## CsNiO₂ [#64]
r2SCAN+U results
density: 4.53 g/cm³

## Ir₃La₄Zn [#25], +4.5% uniaxial strain along [100]
vdW-DF-cx results
density of states within about 0.2 eV of the Fermi energy: 0.676 states/eV per atom